1. CsCl-type ScAg: DFT (r2SCAN) conventional cell volume (Z = 1) 39.80 Å³
2. KMgPCl6 (space group No. 149): vdW-DF3-opt1 cell volume 234.4 Å³, number of atoms in the cell 9
3. CsSc11Te8Se8 (space group R-3m): r2SCAN+rVV10 unit cell volume (hexagonal axes, Z = 3) 2556 Å³, volume per atom 30.43 Å³
4. CaTaWC (space group Cmcm): DFT (r2SCAN) volume of the conventional unit cell (Z = 16) 1320 Å³
5. CaLuSe2 (space group No. 166): SevenNet-l3i5 (machine-learned potential) unit cell volume (hexagonal axes, 12 atoms) 289.5 Å³
6. NaCl-type ThN: DFT (PBEsol) unit cell volume 134.6 Å³, number of atoms in the cell 8
7. Ag2MgGeSe4 (space group No. 121): DFT (r2SCAN) volume of the unit cell 414.2 Å³, number of atoms in the cell 16, volume per atom 25.89 Å³
8. La2NiVO6 (space group No. 148): DFT (PBEsol) (remark: not the ground state) volume of the unit cell (hexagonal axes, Z = 3) 345.1 Å³, volume per atom 11.50 Å³
9. Cu2PbO2 (space group No. 15): r2SCAN+rVV10 conventional cell volume (Z = 4) 292.6 Å³
10. Cu6GaSn (space group No. 187): r2SCAN+rVV10 volume of the unit cell (Z = 1) 103.6 Å³, volume per atom 12.95 Å³
11. Mg7CdZn24O32 (space group No. 1): r2SCANh unit-cell volume 758.4 Å³, number of atoms in the cell 64
12. Lu3GaN (space group No. 221): DFT (r2SCAN) unit cell volume (Z = 1) 96.85 Å³, volume per atom 19.37 Å³